DFT results

Within r2SCAN+rVV10, the (0 0 1) surface of UO2(SeO3) in P2_1/m, no. 11 is found to have a surface χ (semilocal DFT) of 4.71 eV and a depth of the valence band maximum below the vacuum level in semilocal DFT of 7.19 eV.
the Na2SnTeO6 (0 0 1) surface in P2_1/c, no. 14 was studied in r2SCAN+rVV10, where its surface χ (semilocal DFT) equals 4.07 eV and its depth of the valence band maximum below the vacuum level in semilocal DFT equals 6.23 eV.
Within r2SCAN+rVV10, the BaSbSe2F (0 0 1) surface in P-1, no. 2 is found to have a surface χ (semilocal DFT) of 4.29 eV and a depth of the valence band maximum below the vacuum level in semilocal DFT of 5.71 eV.
Within r2SCAN+rVV10, the (10-10) surface of Tl3OBr in P63/mmc is found to have a surface χ (semilocal DFT) of 3.39 eV and a depth of the valence band maximum below the vacuum level in semilocal DFT of 4.91 eV.